formula, symmetry, theory, unit-cell volume [Å³], number of formula units Z, volume per atom [Å³]
PtNiZr4Ge2Si2, "Cm, No. 8", DFT (PBEsol), 332.5, 2, 16.62